compound, space group, system, method, result
CuMgVO4, Cmcm, "(112) surface, ending in 2 O over O, from the bulk band edges", r2SCAN meta-GGA, surface ionization energy 5.03 eV
C₆H₆N₄O₂, "P1̄, #2", biaxially strained by +1.5% in the (001) plane, HSE06+BSE, binding energy of the lowest direct exciton 2.419 eV; energy of the lowest bright exciton 2.927 eV
YRh₃P, "I4mm, #107", "(100) slab, 3.9 Å thick", SG4, work function 4.07 eV
NiNb₂O₆, "C2/m, #12", -, PBEsol+U, magnetic moment 0.22 μB/atom
Sr2PdPtSn6, Amm2, -, optB88-vdW, density of states within about 0.4 eV of the Fermi level 0.382 states/eV per atom; energy of mixing from SrPdSn3 and SrPtSn3 in the I4mm structure 0.391 meV/atom
Ba₃MgO, "Pm3̄m, #221", biaxially strained by -1% in the (001) plane, HSE06 hybrid DFT, lowest optical phonon at the zone centre (negative if imaginary) -67.03 cm⁻¹
Ba2Au2Ge, C2/m, -, r2SCAN meta-GGA, nearest neighbours (Au–Ge) 2.57 Å; nearest neighbours (Ba–Au) 3.34 Å
CaFe₂(P₂O₇)₂, "P1̄, #2", -, r2SCAN+U, volume 12.0 Å³/atom
YScV2O8, I-4m2, at 300 K, r2SCAN meta-GGA, frequency below which heat is carried (50%) 87 cm-1; frequency below which heat is carried (90%) 321 cm-1
YPdGa₂, "Cmcm, #63", -, r2SCAN meta-GGA, formation energy -0.86 eV/atom
Ca₅P₈, "C2/m, #12", -, r2SCAN shifted to the HSE06 gap, refractive index at 589 nm (perpendicular to the ab plane) 3.21; refractive index at 589 nm (along b) 3.41; refractive index at 589 nm (along a) 3.41
Y₂OS₂, "P2₁/c, #14", holes, HSE06+SOC, Seebeck coefficient at 300 K (doping 1e+18 per cm³) 533 μV/K; Seebeck coefficient at 300 K (doping 1e+19 per cm³) 338 μV/K; Seebeck coefficient at 300 K (doping 1e+20 per cm³) 167 μV/K; Seebeck coefficient at 300 K (doping 1e+21 per cm³) 57 μV/K